{"formula": "76HfO2-24GeO2 glass (mol%)", "xc": "r2SCAN+rVV10", "remark": "a learned potential made the glass; this method failed its lab check; its conductivities tend to be low", "thermal conductivity (Allen-Feldman, 100 K) [W m-1 K-1]": 0.363, "thermal conductivity (Allen-Feldman, 150 K) [W m-1 K-1]": 0.494, "thermal conductivity (Allen-Feldman, 200 K) [W m-1 K-1]": 0.595, "thermal conductivity (Allen-Feldman, 250 K) [W m-1 K-1]": 0.670, "thermal conductivity (Allen-Feldman, 400 K) [W m-1 K-1]": 0.797, "thermal conductivity (Allen-Feldman, 500 K) [W m-1 K-1]": 0.837}
{"formula": "65.4SiO2-15.1B2O3-10.7P2O5-8.8ZnO glass (mol%)", "xc": "r2SCAN+rVV10", "remark": "a learned potential made the glass; this method failed its lab check; its conductivities tend to be low", "thermal conductivity (Allen-Feldman, 600 K) [W m-1 K-1]": 0.887}
{"formula": "48.5HfO2-21.2Ta2O5-30.3SiO2 glass (mol%)", "xc": "r2SCAN+rVV10", "remark": "a learned potential made the glass; this method failed its lab check; its conductivities tend to be low", "thermal conductivity (Allen-Feldman, 100 K) [W m-1 K-1]": 0.338, "thermal conductivity (Allen-Feldman, 150 K) [W m-1 K-1]": 0.456, "thermal conductivity (Allen-Feldman, 200 K) [W m-1 K-1]": 0.545, "thermal conductivity (Allen-Feldman, 250 K) [W m-1 K-1]": 0.612, "thermal conductivity (Allen-Feldman, 400 K) [W m-1 K-1]": 0.730, "thermal conductivity (Allen-Feldman, 500 K) [W m-1 K-1]": 0.770}
{"formula": "Sb53Ge14Se33 glass", "xc": "r2SCAN+rVV10", "remark": "a learned potential made the glass; this method failed its lab check; its conductivities tend to be low", "thermal conductivity (Allen-Feldman, 100 K) [W m-1 K-1]": 0.147, "thermal conductivity (Allen-Feldman, 150 K) [W m-1 K-1]": 0.153, "thermal conductivity (Allen-Feldman, 200 K) [W m-1 K-1]": 0.156, "thermal conductivity (Allen-Feldman, 250 K) [W m-1 K-1]": 0.157, "thermal conductivity (Allen-Feldman, 400 K) [W m-1 K-1]": 0.159, "thermal conductivity (Allen-Feldman, 500 K) [W m-1 K-1]": 0.159}
{"formula": "Si65N25H10 glass (mass density 2.243 g cm⁻³)", "xc": "r2SCAN+rVV10", "remark": "a learned potential made the glass; this method failed its lab check; its conductivities tend to be low", "thermal conductivity (Allen-Feldman, 100 K) [W m-1 K-1]": 0.376, "thermal conductivity (Allen-Feldman, 150 K) [W m-1 K-1]": 0.521, "thermal conductivity (Allen-Feldman, 200 K) [W m-1 K-1]": 0.610, "thermal conductivity (Allen-Feldman, 250 K) [W m-1 K-1]": 0.666, "thermal conductivity (Allen-Feldman, 400 K) [W m-1 K-1]": 0.747, "thermal conductivity (Allen-Feldman, 500 K) [W m-1 K-1]": 0.770}
{"formula": "amorphous Si91B9 oxide", "xc": "r2SCAN+rVV10", "remark": "a learned potential made the glass; the cells have voids; this method failed its lab check; its conductivities tend to be low", "thermal conductivity (Allen-Feldman, 600 K) [W m-1 K-1]": 1.11}
{"formula": "amorphous Nb50Hf25La25 oxide", "xc": "r2SCAN+rVV10", "remark": "a learned potential made the glass; this method failed its lab check; its conductivities tend to be low", "thermal conductivity (Allen-Feldman, 100 K) [W m-1 K-1]": 0.375, "thermal conductivity (Allen-Feldman, 150 K) [W m-1 K-1]": 0.507, "thermal conductivity (Allen-Feldman, 200 K) [W m-1 K-1]": 0.603, "thermal conductivity (Allen-Feldman, 250 K) [W m-1 K-1]": 0.673, "thermal conductivity (Allen-Feldman, 400 K) [W m-1 K-1]": 0.788, "thermal conductivity (Allen-Feldman, 500 K) [W m-1 K-1]": 0.824}
{"formula": "Si0.75Al0.25O0.768N0.738 glass", "xc": "r2SCAN+rVV10", "remark": "a learned potential made the glass; this method failed its lab check; its conductivities tend to be low", "thermal conductivity (Allen-Feldman, 100 K) [W m-1 K-1]": 0.467, "thermal conductivity (Allen-Feldman, 150 K) [W m-1 K-1]": 0.730, "thermal conductivity (Allen-Feldman, 200 K) [W m-1 K-1]": 0.930, "thermal conductivity (Allen-Feldman, 250 K) [W m-1 K-1]": 1.08, "thermal conductivity (Allen-Feldman, 400 K) [W m-1 K-1]": 1.35, "thermal conductivity (Allen-Feldman, 500 K) [W m-1 K-1]": 1.44}